We ran r²SCAN+rVV10 on a Mo_Cr center in V4CrMn3 (P4/mmm) (1/4 substitution) and found that its substitution energy is 0.17 eV.
When a Cl_S center in 10H-ZnS (Wyckoff 2b, x = 1/3, y = 2/3, z = 0.18, at the chemical potential limit most favourable to the defect) is calculated with r²SCAN with HSE06 band edges (remark: further charges may be stable), the energy of formation for net charge +1 with the electron chemical potential at the VBM is -1.46 eV and the energy of formation for net charge -1 with the electron chemical potential at the VBM is 5.18 eV.
When 8H-SiC (P63mc) is calculated with r2SCAN meta-GGA, the G-modulus is 203 GPa, the Young's modulus E is 469 GPa, the lateral contraction ratio ν is 0.16, the calculated density is 3.22 g/cm^3, the inverse volume compressibility is 228 GPa and the universal anisotropy index A^U is 0.11. As measured, SiC (4-layer polytype, P63mc) has a Young's modulus of 440 GPa (ceramic, mixed 4H/6H, powder with 0.22 wt% O, 3.19 g/cm3). As measured, SiC (6H, P63mc) has a density of 3.21 g/cm³. As measured, SiC (phase not stated) has a shear modulus of 186 GPa and a Poisson's ratio of 0.19 (ceramic, sintered). As measured, SiC (β (cubic), F-43m) has a bulk modulus of 224 GPa.
We ran r²SCAN with spin–orbit coupling on electrons in HfTiS4 (P2/m) (remark: The undoped crystal's own electrons and holes change the coefficient by 10 μV/K or more up to 10¹⁹ per cm³ at 600 K and up to 10²⁰ at 900 K, and the second set's often at heavier doping and lower temperature too. Those values, of which some even have their sign reversed, hang on the gap, and on giving electrons and holes the same relaxation time. r2SCAN usually makes a gap too narrow. HSE06 gives these bands a gap of 1.08 eV) and found that its thermopower S with 1e+18 carriers/cm³ at room temperature is -563 uV/K, its thermopower S with 1e+19 carriers/cm³ at room temperature is -367 uV/K, its thermopower S with 1e+20 carriers/cm³ at room temperature is -190 uV/K and its thermopower S with 1e+21 carriers/cm³ at room temperature is -85 uV/K.
We ran r2SCAN meta-GGA on Zr4RhAl (I422) and found that its absorption cross section per unit volume of a small sphere in water from 400 to 700 nm is 16 μm²/μm³ and its absorption cross section per unit volume of a small sphere in water from 700 to 1350 nm is 4.1 μm²/μm³.
When Pm-3m CsCl(110) on Pnma SrZnO2(001) is calculated with r²SCAN+rVV10, the ideal work of separation (W_sep) is 0.91 J/m2, the smallest cross-interface atomic separation is 2.65 angstrom and the interfacial dipole is -1.50 eV.
We ran r2SCAN meta-GGA on CaMgTaN3 (P21/m) and found that its ΔE_f is -1.34 eV atom⁻¹.
We ran r²SCAN+rVV10 on cubic TaN (100) on a LiO (10-12) substrate (remark: this method failed a lab check: work of separation) and found that its ideal work of separation (W_sep) is 6.35 J/m2.
We ran r2SCAN meta-GGA on InGa4Al (C2/m) and found that its absorption cross section per unit volume of a small sphere in water from 400 to 700 nm is 3.8 μm²/μm³ and its absorption cross section per unit volume of a small sphere in water from 700 to 1350 nm is 1.3 μm²/μm³.
We ran r2SCAN meta-GGA on Mg3As2 (P42/nmc) and found that its conduction-band effective mass is 0.33 m_0.
We ran r²SCAN+rVV10 on Ia-3 In2O3(100) on I4/mmm CaO2(001) and found that its smallest cross-interface atomic separation is 2.09 angstrom.
When InGaVF6 (P312) is calculated with r²SCAN+U, the shortest Ga–F distance is 1.90 angstrom, the shortest V–F distance is 2.09 angstrom and the shortest In–F distance is 2.75 angstrom.
We ran r²SCAN+U on MnPO4 (C2/c) and found that its elastic stiffness C46 is 19.9 GPa.
When RbLiLa2O4 (Cmcm) is calculated with HSE06 hybrid DFT, the calculated minimum direct band gap is 4.80 eV and the calculated E_g^SOC is 4.63 eV.
When SrPtPoO6 (P312) is calculated with r²SCAN shifted to the HSE06 gap, the long-wavelength refractive index is 2.28, the ε_∞ is 5.19, the optical constant n at 589 nm is 2.52, the optical anisotropy Δn in the long-wavelength limit is 0.366, the birefringence (λ = 589 nm) is 0.594 and the photon energy at which the direct absorption coefficient reaches 1 μm⁻¹ is 2.72 eV.
When KPdCl3 (C2/m) is calculated with r²SCAN+rVV10, the electron occupation of the 3p subshell per potassium atom is 6.0, the mean energy of the filled potassium 3p states measured from the valence band edge is -12.21 eV, the electron occupation of the 4d subshell per palladium atom is 8.8, the mean energy of the filled palladium 4d states measured from the valence band edge is -1.57 eV, the electron occupation of the 3p subshell per chlorine atom is 5.5 and the mean energy of the filled chlorine 3p states measured from the valence band edge is -2.49 eV.
When Mg5Au2Ga5 (C2/m) is calculated with r2SCAN meta-GGA, the density of states at the Fermi energy is 0.29 per eV per atom.
We ran HSE06 hybrid DFT on Tl2Cu3FeTe4 (C222) and found that its calculated minimum direct band gap is 0.81 eV.
We ran r2SCAN meta-GGA on Rb3PaF8 (I4/mmm) and found that its energy difference between the first and second conduction bands is 0.00 eV, its hole mass is 33 m_0, its m_h* (DOS) is 26 m_0, its effective density of states in the valence band at room temperature is 3.4e+21 per cm³ and its VB1–VB2 splitting is 0.00 eV.
We ran r2SCAN meta-GGA on Y4SiCBi (Cmcm) and found that its unscreened plasma frequency is 2.41 eV, its square root of the mean-square Fermi velocity is 3.20 ×10⁵ m/s, its product of resistivity and mean free path is 29.3 ×10⁻¹⁶ Ω m², its minimum unscreened plasma frequency is 2.29 eV, its maximum plasma frequency is 2.48 eV and its resistivity–mean free path product along the best axis is 27.5 ×10⁻¹⁶ Ω m².
We ran r2SCAN meta-GGA on La5Al2As (I4/mcm) and found that its aluminum electric field gradient (V_zz) is -1.53 ×10²¹ V/m², its magnitude of e²qQ/h at the Al site is 5.43 MHz, its highest pure quadrupole resonance frequency of aluminum is 1.63 MHz, its arsenic electric field gradient (V_zz) is -8.90 ×10²¹ V/m² and its arsenic electric field gradient (EFG) asymmetry parameter is 0.00.
When negative charge carriers (e⁻) in BaSrMgP2 (Cmc21) is calculated with HSE06 with spin–orbit coupling, the highest power factor normalised by the relaxation time at room temperature is 7.2 ×10¹⁰ W/(m K² s), the highest power factor normalised by the relaxation time at 600 K is 23 ×10¹⁰ W/(m K² s) and the highest power factor normalised by the relaxation time at 900 K is 41 ×10¹⁰ W/(m K² s).
When BaIrSbO6 (P312) is calculated with r2SCAN meta-GGA, the mean Bader charge on barium atoms is 1.72 e, the mean Bader charge on iridium atoms is 2.06 e, the mean Bader charge on antimony atoms is 2.98 e and the mean Bader charge on oxygen atoms is -1.13 e.
When Ca2GaIrO6 (P21/c) is calculated with r2SCAN meta-GGA, the electron DOS effective mass is 9.6 m_0, the 300 K effective density of conduction-band states N_C is 7.5e+20 per cm³, the gap to the next-higher conduction band in the same spin channel is 0.00 eV, the hole mass is 11 m_0, the m_h* (DOS) is 10 m_0 and the effective density of states in the valence band at room temperature is 8.4e+20 per cm³.
We ran r²SCAN+rVV10 shifted to the HSE06 gap on BeSnCl4 (Pmn21) and found that its photon energy at which the direct absorption coefficient reaches 1 μm⁻¹ is 4.07 eV, its calculated offset of the absorption onset above the band gap is 0.12 eV, its photon energy at which the direct absorption coefficient reaches 10 μm⁻¹ is 4.14 eV, its coefficient of direct absorption for 589 nm light is 0.00 per μm and its η_max of an ideal 0.5 μm thick solar cell (direct transitions only) is 0.0 %.
We ran r²SCAN with HSE06 band edges on an Er_Bi center in mullite-type Bi2Al4O9 (at the allowed chemical potentials that minimize its formation energy) and found that its energy of formation for net charge 0 with the electron chemical potential at the VBM is 1.31 eV, its energy of formation for net charge -1 with the electron chemical potential at the VBM is 5.61 eV and its energy of formation for net charge -2 with the electron chemical potential at the VBM is 9.57 eV.
When CsRbPdSe2(0 1 0) surface (Imm2) (slab thickness = 11.4 Å) is calculated with r2SCAN meta-GGA, the surface IP is 4.01 eV.
When Na2Zn7Sn2As8 (P-4m2) is calculated with r²SCANh, the volume is 22.2 Å^3/atom.
When NiFe2Se4 (C2/m) is calculated with r2SCAN meta-GGA, the ΔE_f is -0.30 eV atom⁻¹.
We ran r²SCAN+rVV10 on C8H16N4S2 (C2/c) and found that its VB1–VB2 splitting is 0.00 eV.
We ran r2SCAN meta-GGA on Sr2Cu4SnAs3 (P-4m2) and found that its λ at the reflectance dip is 560 nm and its reflectivity at the dip is 32 %.
We ran r²SCAN+rVV10 on CaHPO4·2H2O (Cc) and found that its G-modulus is 22.8 GPa, its Young's modulus E is 60.2 GPa, its lateral contraction ratio ν is 0.32, its calculated density is 2.40 g/cm^3, its inverse volume compressibility is 55.1 GPa and its universal anisotropy index A^U is 1.1. In the lab, it shows a shear modulus of 24 GPa (ultrasonic), a Young's modulus of 63.3 GPa (powder, isotropic compact, extrapolated from high pressure to full density, ultrasonic wave propagation), a Poisson's ratio of 0.31 (ultrasonic), a density of 2.32 g/cm³ (brushite) and a bulk modulus of 55 GPa (ultrasonic).